Simulation summary

Calculations on mobile holes (h⁺) in hexagonal diamond silicon with r2SCAN + SOC (remark: The undoped crystal's own electrons and holes change the coefficient by 10 μV/K or more up to 10¹⁸ per cm³ at 600 K and up to 10¹⁹ at 900 K, and the second set's often at heavier doping and lower temperature too. Those values, of which some even have their sign reversed, hang on the gap, and on giving electrons and holes the same relaxation time. r2SCAN usually makes a gap too narrow. HSE06 gives these bands a gap of 0.95 eV) yield a (PF/τ)_max (300 K) of 5.3 ×10¹⁰ W/(m K² s), a (PF/τ)_max (600 K) of 15 ×10¹⁰ W/(m K² s) and a (PF/τ)_max (900 K) of 29 ×10¹⁰ W/(m K² s).
With r2SCAN + SOC, we obtain for mobile holes (h⁺) in strontium magnesium fluoride [#36] (remark: The holes are so heavy that they may hop rather than move in bands, which the calculation assumes) a (PF/τ)_max (300 K) of 15 ×10¹⁰ W/(m K² s), a (PF/τ)_max (600 K) of 17 ×10¹⁰ W/(m K² s) and a (PF/τ)_max (900 K) of 16 ×10¹⁰ W/(m K² s).
With r2SCAN + SOC, we obtain for mobile holes (h⁺) in chalcostibite-type copper antimony diselenide (remark: The undoped crystal's own electrons and holes change the coefficient by 10 μV/K or more up to 10¹⁸ per cm³ at 600 K and up to 10²⁰ at 900 K, and the second set's often at heavier doping and lower temperature too. Those values, of which some even have their sign reversed, hang on the gap, and on giving electrons and holes the same relaxation time. r2SCAN usually makes a gap too narrow) a (PF/τ)_max (300 K) of 11 ×10¹⁰ W/(m K² s), a (PF/τ)_max (600 K) of 30 ×10¹⁰ W/(m K² s) and a (PF/τ)_max (900 K) of 48 ×10¹⁰ W/(m K² s).
Calculations on mobile holes (h⁺) in Cu₂HgSiTe₃S [#8] with HSE06 + SOC yield a (PF/τ)_max (300 K) of 7.6 ×10¹⁰ W/(m K² s), a (PF/τ)_max (600 K) of 27 ×10¹⁰ W/(m K² s) and a (PF/τ)_max (900 K) of 48 ×10¹⁰ W/(m K² s).
Calculations on electrons in AgMgGaSe3 [Cm] with HSE06 + SOC yield a max. power factor/τ (Seebeck magnitude ≥ 100 μV/K, T = 600 K) of 4.5 ×10¹⁰ W/(m K² s) and a max. power factor/τ (Seebeck magnitude ≥ 100 μV/K, T = 900 K) of 9.6 ×10¹⁰ W/(m K² s).
Calculations on electrons in Rb2NiF6 [Fm-3m] with r2SCAN+U + SOC (remark: The electrons are so heavy that they may hop rather than move in bands, which the calculation assumes) yield a (PF/τ)_max (300 K) of 12 ×10¹⁰ W/(m K² s), a (PF/τ)_max (600 K) of 13 ×10¹⁰ W/(m K² s) and a (PF/τ)_max (900 K) of 11 ×10¹⁰ W/(m K² s).
Calculations on mobile holes (h⁺) in silver gallium telluride [#115] with r2SCAN + SOC (remark: The undoped crystal's own electrons and holes change the coefficient by 10 μV/K or more up to 10¹⁹ per cm³ at 300 K, up to 10¹⁹ at 600 K and up to 10²⁰ at 900 K, and the second set's often at heavier doping and lower temperature too. Those values, of which some even have their sign reversed, hang on the gap, and on giving electrons and holes the same relaxation time. r2SCAN usually makes a gap too narrow. HSE06 gives these bands a gap of 0.31 eV) yield a (PF/τ)_max (300 K) of 6.5 ×10¹⁰ W/(m K² s), a (PF/τ)_max (600 K) of 27 ×10¹⁰ W/(m K² s) and a (PF/τ)_max (900 K) of 53 ×10¹⁰ W/(m K² s).
Calculations on electrons in CuInTe2 [I-42d] with HSE06 + SOC yield a (PF/τ)_max (300 K) of 6.4 ×10¹⁰ W/(m K² s), a (PF/τ)_max (600 K) of 23 ×10¹⁰ W/(m K² s) and a (PF/τ)_max (900 K) of 45 ×10¹⁰ W/(m K² s).
With r2SCAN + SOC, we obtain for electrons in Zn2GeO4 [P4122] a (PF/τ)_max (600 K) of 5.9 ×10¹⁰ W/(m K² s) and a (PF/τ)_max (900 K) of 11 ×10¹⁰ W/(m K² s).
Calculations on mobile electrons in potassium cyanamide [#12] with HSE06 + SOC yield a (PF/τ)_max (300 K) of 3.6 ×10¹⁰ W/(m K² s), a (PF/τ)_max (600 K) of 9.9 ×10¹⁰ W/(m K² s) and a (PF/τ)_max (900 K) of 18 ×10¹⁰ W/(m K² s).
With r2SCAN + SOC, we obtain for electrons in Hg2CdSe2S [Cmc21] (remark: The undoped crystal's own electrons and holes change the coefficient by 10 μV/K or more up to 10¹⁸ per cm³ at 600 K and up to 10¹⁹ at 900 K, and the second set's often at heavier doping and lower temperature too. Those values hang on the gap, and on giving electrons and holes the same relaxation time. r2SCAN usually makes a gap too narrow. HSE06 gives these bands a gap of 0.54 eV) a max. power factor/τ (Seebeck magnitude ≥ 100 μV/K, T = 300 K) of 0.49 ×10¹⁰ W/(m K² s), a max. power factor/τ (Seebeck magnitude ≥ 100 μV/K, T = 600 K) of 1.7 ×10¹⁰ W/(m K² s) and a max. power factor/τ (Seebeck magnitude ≥ 100 μV/K, T = 900 K) of 3.5 ×10¹⁰ W/(m K² s).
With r2SCAN + SOC, we obtain for holes in C11H16N2O6Zn [P1] (remark: The holes are so heavy that they may hop rather than move in bands, which the calculation assumes) a (PF/τ)_max (300 K) of 7.1 ×10¹⁰ W/(m K² s), a (PF/τ)_max (600 K) of 6.6 ×10¹⁰ W/(m K² s) and a (PF/τ)_max (900 K) of 6.5 ×10¹⁰ W/(m K² s).